First-principles data

DFT-r2SCAN gives PdAuBi [I4mm, tetragonal] a magnitude of CQ(Bi) of 185 MHz and a highest zero-field quadrupole resonance frequency of the Bi nuclei of 30.8 MHz.
DFT-r2SCAN gives PtF4 (platinum tetrafluoride) [Fdd2, orthorhombic] (at 300 K) an a-axis phonon thermal conductivity κph of 3.8 W/(m K), a κL along b of 5.2 W/(m K) and a lattice thermal conductivity along [001] of 2.8 W/(m K).
DFT-PBEsol gives a neutral rhodium antisite on the tin site (Rh_Sn) in LaRhNiSnSb [P4/nmm, tetragonal] (30-atom cell, from the pure elements) a formation energy E_f of 1.22 eV.
r2SCAN+D4+SOC gives Mg2CuAlSe4 [I-42m] (-1.5% biaxial strain in the (100) plane) a strain energy of 2.124 meV/atom and a half-trace of the in-plane stress tensor (compression negative) of -0.970 GPa.
DFT-r2SCAN predicts that the neutral strontium vacancy (V_Sr) in Sr2Cu2ZnO2S2 [I4/mmm, tetragonal] (Sr-rich) has a formation energy E_f of 4.92 eV.
DFT-HSE06 predicts that K3TaO4 [Fmm2, orthorhombic] has an E_form of -2.26 eV atom⁻¹.
r2SCAN+rVV10 predicts that CrSeI [Cmcm, orthorhombic] has a m*e (∥ layers) of 0.49 mₑ, a me* (DOS) of 2.1 mₑ, a Nc at 300 K of 7.7e+19 cm^-3, an energy of the next same-spin conduction band above the lowest conduction band of 0.00 eV, a separation between the spin-up and spin-down conduction band minima of 1.49 eV and a hole effective mass of 0.37 mₑ.
r2SCAN+rVV10 shifted to the HSE06 gap gives C13H15AlN2 [P-1] a threshold energy for direct absorption of 1 per micrometer of 2.92 eV, a calculated energy difference ΔE (absorption onset minus band gap) of 0.08 eV, a direct optical absorption coefficient α at λ = 589 nm of 0.00 per μm and a limiting efficiency of a 0.5-micrometre-thick solar cell based on the direct absorption spectrum of 5.0 %.
DFT-HSE06 gives NiO [P42/mmc] a calculated bandgap energy of 2.31 eV. Measurements on NiO (rock salt, Fm-3m) find a band gap of 3.7 eV.
r2SCAN+rVV10 predicts that Cs3Sc2Cl9 [R-3c] has an E_form of -2.55 eV atom⁻¹.
DFT-r2SCAN gives Y12Rh6Bi [Im-3, cubic] a calculated density of 6.40 g/cm^3.
r2SCAN+SOC gives Cu2SO4 (copper(I) sulfate) [Fddd, orthorhombic] a thermopower of the undoped material at 900 K assuming DOS-proportional scattering of -884 μV/K.
r2SCAN+rVV10 gives ML HfS2 in contact with Rh(110) (remark: the sheet didn't stay whole) a work of separation without relaxation of 2.216 J/m^2, an interfacial spacing of 1.664 Å and a WF of the contact of 4.551 eV.
DFT-HSE06 gives RbIrAsO6 [P312, trigonal] a magnetic moment per atom of 0.33 μB per atom.
PET-OMat-S (machine-learned potential) predicts that Pb2CdSnS4 [R-3m, rhombohedral] has a lowest optical-branch frequency at the BZ center (negative for an imaginary mode) of 37.08 1/cm.
DFT-PBEsol gives ZrTaAu8 [Cmmm, orthorhombic] a lowest optical-branch frequency at the BZ center (negative for an imaginary mode) of 58.87 1/cm.